Computed values

r2SCAN+rVV10 predicts that C<sub>16</sub>H<sub>12</sub>BrN<sub>3</sub>S (P-1, #2) has an average net Bader charge per C atom of 0.13 e, an average net Bader charge per N atom of -1.32 e, an average net Bader charge per S atom of 1.45 e and an average net Bader charge per Br atom of -0.07 e.
DFT-r2SCAN gives GaMg<sub>4</sub>Sn<sub>3</sub> (Pmm2, #25) an average net Bader charge per Mg atom of 1.51 e, an average net Bader charge per Ga atom of -1.37 e and an average net Bader charge per Sn atom of -1.56 e.
DFT-r2SCAN gives Ag<sub>2</sub>La<sub>3</sub>Mg<sub>5</sub> (P4/mbm, #127) an average net Bader charge per La atom of 0.99 e, an average net Bader charge per Mg atom of 0.49 e and an average net Bader charge per Ag atom of -2.72 e.
DFT-r2SCAN gives Dy<sub>3</sub>GaS<sub>6</sub> (Cmc2<sub>1</sub>, #36) an average net Bader charge per Dy atom of 1.98 e, an average net Bader charge per Ga atom of 1.31 e and an average net Bader charge per S atom of -1.21 e.
r2SCAN+U gives Cr<sub>2</sub>MnO<sub>8</sub>Sr (P-3m1, #164) an average net Bader charge per Sr atom of 1.71 e, an average net Bader charge per Mn atom of 1.71 e, an average net Bader charge per Cr atom of 2.20 e and an average net Bader charge per O atom of -0.98 e.
DFT-r2SCAN predicts that inverse spinel magnesium orthostannate (Imma, #74) has an average net Bader charge per Mg atom of 1.75 e, an average net Bader charge per Sn atom of 2.52 e and an average net Bader charge per O atom of -1.50 e.
r2SCAN+rVV10 gives Pb2PaBr8 (C2/m) an average net Bader charge per Pb atom of 1.18 e, an average net Bader charge per Pa atom of 2.31 e and an average net Bader charge per Br atom of -0.58 e.
r2SCAN+rVV10 predicts that C<sub>6</sub>H<sub>5</sub>N<sub>3</sub>O<sub>2</sub> (P2<sub>1</sub>2<sub>1</sub>2<sub>1</sub>, #19) has an average net Bader charge per C atom of 0.34 e, an average net Bader charge per H atom of 0.16 e, an average net Bader charge per O atom of -0.58 e and an average net Bader charge per N atom of -0.56 e.
DFT-r2SCAN gives Cs<sub>4</sub>EuF<sub>12</sub>Mg<sub>3</sub> (R-3m, #166) an average net Bader charge per Cs atom of 0.91 e, an average net Bader charge per Eu atom of 1.68 e, an average net Bader charge per Mg atom of 1.78 e and an average net Bader charge per F atom of -0.89 e.
DFT-r2SCAN predicts that La<sub>3</sub>Pd<sub>2</sub>Rh<sub>2</sub>Sn<sub>4</sub> (Immm, #71) has an average net Bader charge per La atom of 1.58 e, an average net Bader charge per Rh atom of -0.83 e, an average net Bader charge per Pd atom of -1.04 e and an average net Bader charge per Sn atom of -0.25 e.
DFT-r2SCAN predicts that BaCa<sub>4</sub>Mg<sub>2</sub> (Cmmm, #65) has an average net Bader charge per Ba atom of 1.14 e and an average net Bader charge per Mg atom of -1.71 e.
DFT-r2SCAN predicts that IrRuSnZr (I-4m2, #119) has an average net Bader charge per Zr atom of 1.70 e, an average net Bader charge per Ru atom of -0.79 e, an average net Bader charge per Ir atom of -1.41 e and an average net Bader charge per Sn atom of 0.50 e.
r2SCAN+rVV10 gives TlCuNpSe3 (Cmcm) an average net Bader charge per Tl atom of 0.62 e, an average net Bader charge per Cu atom of 0.33 e, an average net Bader charge per Np atom of 1.85 e and an average net Bader charge per Se atom of -0.93 e.
DFT-r2SCAN predicts that trinickel diarsenide (Ibam, #72) has an average net Bader charge per Ni atom of 0.10 e and an average net Bader charge per As atom of -0.14 e.
DFT-r2SCAN gives Ga<sub>7</sub>Sr<sub>2</sub>Zn (P-4m2, #115) an average net Bader charge per Sr atom of 1.37 e, an average net Bader charge per Zn atom of -0.15 e and an average net Bader charge per Ga atom of -0.37 e.
DFT-r2SCAN gives CaP<sub>2</sub>PdRh (I-4m2, #119) an average net Bader charge per Ca atom of 1.41 e, an average net Bader charge per Rh atom of -0.28 e, an average net Bader charge per Pd atom of -0.24 e and an average net Bader charge per P atom of -0.44 e.
r2SCAN+rVV10 gives C<sub>17</sub>H<sub>12</sub>O<sub>5</sub> (P2<sub>1</sub>, #4) an average net Bader charge per C atom of 0.29 e, an average net Bader charge per H atom of 0.08 e and an average net Bader charge per O atom of -1.16 e.
r2SCAN+rVV10 gives F<sub>4</sub>Fr<sub>5</sub>H (I4/m, #87) an average net Bader charge per Fr atom of 0.87 e, an average net Bader charge per H atom of -0.75 e and an average net Bader charge per F atom of -0.90 e.
DFT-r2SCAN gives Nb<sub>2</sub>Pt<sub>6</sub>Rh (C2/m, #12) an average net Bader charge per Nb atom of 1.64 e, an average net Bader charge per Rh atom of -0.23 e and an average net Bader charge per Pt atom of -0.51 e.
DFT-r2SCAN gives Rh<sub>2</sub>Y<sub>5</sub> (C2/c, #15) an average net Bader charge per Y atom of 1.18 e and an average net Bader charge per Rh atom of -2.94 e.
DFT-r2SCAN predicts that Ag<sub>3</sub>SnSr<sub>2</sub> (Cm, #8) has an average net Bader charge per Sr atom of 1.38 e, an average net Bader charge per Ag atom of -0.66 e and an average net Bader charge per Sn atom of -0.76 e.
DFT-r2SCAN gives Al<sub>2</sub>CoFeIr<sub>2</sub>V<sub>2</sub> (P-4m2, #115) an average net Bader charge per V atom of 1.19 e, an average net Bader charge per Fe atom of -0.31 e, an average net Bader charge per Co atom of -0.50 e, an average net Bader charge per Ir atom of -2.82 e and an average net Bader charge per Al atom of 2.04 e.
r2SCAN+rVV10 gives LaAgSnTe3 (P21/m) an average net Bader charge per Ag atom of 0.06 e, an average net Bader charge per La atom of 1.69 e, an average net Bader charge per Sn atom of 0.77 e and an average net Bader charge per Te atom of -0.84 e.
DFT-r2SCAN predicts that FeMgPdRh (F-43m, #216) has an average net Bader charge per Mg atom of 1.59 e, an average net Bader charge per Fe atom of 0.60 e, an average net Bader charge per Rh atom of -1.13 e and an average net Bader charge per Pd atom of -1.06 e.